{"formula": "HfWN2", "sg": "P-6m2", "xc": "DFT-LDA", "conventional cell volume [Å³]": 42.30, "number of atoms in the cell": 4}
{"formula": "SiSe", "sg": "C2/m", "xc": "DFT-LDA", "remark": "doubtful: it relaxed to a cell whose proportions differ from the given one's by over 8%", "conventional cell volume (8 atoms) [Å³]": 196.3}
{"formula": "Al₂Cu₂Si₃P₄Se₄", "sg": "P4̄", "xc": "HSE06 hybrid DFT", "conventional cell volume (Z = 1) [Å³]": 306.9}
{"formula": "CaIn2Se4", "sg": "Fddd", "xc": "r²SCAN+rVV10", "conventional cell volume [Å³]": 6169, "number of atoms in the cell": 224}
{"formula": "AlAsTe", "sg": "P2₁3", "xc": "r2SCAN meta-GGA", "conventional cell volume (Z = 4) [Å³]": 276.4}
{"formula": "Ru₂CaSiC", "sg": "Cmcm", "xc": "r2SCAN meta-GGA", "conventional cell volume (20 atoms) [Å³]": 301.8, "volume per atom [Å³]": 15.09}
{"formula": "LiNaS₂", "sg": "P6₃/mmc", "xc": "MACE-MPA-0+D3(BJ) (machine-learned potential)", "conventional cell volume [Å³]": 147.0, "number of formula units Z": 2}
{"formula": "Sr2SiS4", "sg": "I-42d", "xc": "DFT (PBE)", "conventional cell volume (28 atoms) [Å³]": 833.3}
{"formula": "AcO₃H₃", "sg": "P6₃/m", "xc": "r2SCAN meta-GGA", "conventional cell volume (14 atoms) [Å³]": 157.6}
{"formula": "AcAlF₆", "sg": "R3̄m", "xc": "r²SCAN+rVV10", "conventional cell volume (hexagonal axes, 24 atoms) [Å³]": 289.9, "volume per atom [Å³]": 12.08}
{"formula": "SnIn₂ZnN₄", "sg": "I4̄2m", "xc": "r2SCAN meta-GGA", "conventional cell volume [Å³]": 232.5, "number of atoms in the cell": 16}
{"formula": "PbSn₃O₈", "sg": "Immm", "xc": "DFT (PBEsol)", "conventional cell volume [Å³]": 304.3, "number of atoms in the cell": 24}
{"formula": "Na", "sg": "Im3̄m", "xc": "r2SCAN meta-GGA", "conventional cell volume (2 atoms) [Å³]": 75.50, "volume per atom [Å³]": 37.75}
{"formula": "Ni₁₅Ti₄Si", "sg": "P4/m", "xc": "r2SCAN meta-GGA", "conventional cell volume [Å³]": 223.6, "number of formula units Z": 1, "volume per atom [Å³]": 11.18}
{"formula": "BaSiO3", "sg": "Pbcm", "xc": "r2SCAN meta-GGA", "conventional cell volume [Å³]": 290.0, "number of atoms in the cell": 20}
{"formula": "InSc₃O", "sg": "Pmmm", "xc": "r2SCAN meta-GGA", "conventional cell volume [Å³]": 90.08, "number of formula units Z": 1, "volume per atom [Å³]": 18.02}
{"formula": "Ga₂AlBaSi", "sg": "I4mm", "xc": "HSE06 hybrid DFT", "conventional cell volume [Å³]": 222.8, "number of atoms in the cell": 10, "volume per atom [Å³]": 22.28}
{"formula": "L12 Rh₃Ti", "xc": "DFT (PBEsol)", "conventional cell volume (Z = 1) [Å³]": 54.92}
{"formula": "PbZrCa₂O₆", "sg": "P2₁/c", "xc": "r2SCAN meta-GGA", "conventional cell volume (Z = 2) [Å³]": 266.5, "volume per atom [Å³]": 13.32}
{"formula": "CrMo₂Hf", "sg": "P2/m", "xc": "SevenNet-0 (machine-learned potential)", "remark": "doubtful: it relaxed to a cell whose proportions differ from the given one's by over 8%", "conventional cell volume (4 atoms) [Å³]": 65.75, "volume per atom [Å³]": 16.44}
{"formula": "PbCs₂ClI₃Br₂", "sg": "Fmm2", "xc": "DFT-LDA", "conventional cell volume (Z = 4) [Å³]": 1319}
{"formula": "SnPbZn₂Te₄", "sg": "P2/m", "xc": "r2SCAN meta-GGA", "conventional cell volume [Å³]": 225.5, "number of formula units Z": 1}
{"formula": "Te2O3F2", "sg": "Pmn21", "xc": "r²SCAN+D4", "conventional cell volume [Å³]": 244.3, "number of atoms in the cell": 14, "volume per atom [Å³]": 17.45}
{"formula": "Hg₁₀GdLiSe₄S₈", "sg": "P1", "xc": "r²SCAN+rVV10", "conventional cell volume (24 atoms) [Å³]": 608.2, "volume per atom [Å³]": 25.34}